Simulation summary

Calculations on the strontium magnesium silicide SrMgSi4 (#191) with PET-MAD-S 1.6 (machine-learned potential) (remark: without LO-TO splitting) yield a maximum zone-center phonon frequency (no LO-TO splitting) of 309 cm⁻¹.

With WC, we obtain for the palladium platinum silver sulfide Pd3PtAg2S6 (#164) (pressurized to 16 GPa) (remark: without LO-TO splitting) a maximum zone-center phonon frequency (no LO-TO splitting) of 392 cm⁻¹.

Calculations on HgCd4O5 (C2/m) with r²SCAN (remark: without LO-TO splitting) yield a maximum zone-center phonon frequency (no LO-TO splitting) of 420 cm⁻¹.

Calculations on MgY2Au (P4/mmm) with GGA-PBEsol (remark: without LO-TO splitting) yield a maximum zone-center phonon frequency (no LO-TO splitting) of 228 cm⁻¹.